Within r²SCAN, KNaAmF6 (P-1) is found to have a formation energy of -3.37 eV per atom.